DFT results

Task: estimate the r2SCAN+U result for Co$_{3}$MgBiO$_{8}$ (#166).
Answer: cell volume V (hexagonal axes, 39 atoms) 436.8 Å³